{"compound": "MoRu", "space_group": "Pm-3m, cubic", "method": "PET-OMat-S (machine-learned potential)", "unit cell volume [Å³]": 30.10, "number of atoms in the cell": 2}
{"compound": "strontium magnesium diphosphate", "space_group": "P2_1/c, monoclinic", "method": "r2SCAN", "unit cell volume [Å³]": 560.6, "number of atoms in the cell": 44}
{"compound": "Bi2Sb2SeTe5", "space_group": "P2/m, monoclinic", "method": "r2SCAN+D4", "unit cell volume [Å³]": 332.2, "number of formula units Z": 1}
{"compound": "KCO2H", "space_group": "Cmcm", "method": "PBEsol", "cell volume (20 atoms) [Å³]": 272.7}
{"compound": "Ba3MnUS6", "space_group": "R-3c, rhombohedral", "method": "r2SCAN+rVV10", "volume of the unit cell (hexagonal axes, 66 atoms) [Å³]": 1711}
{"compound": "TiBr2", "space_group": "P-3m1", "method": "r2SCAN", "unit cell volume (Z = 1) [Å³]": 83.07}
{"compound": "CaNb2In4", "space_group": "I4/mmm", "method": "OFR2", "volume of the conventional unit cell (Z = 2) [Å³]": 305.5, "volume per atom [Å³]": 21.82}
{"compound": "orthorhombic strontium dihydride", "method": "OFR2", "unit cell volume (Z = 4) [Å³]": 173.4}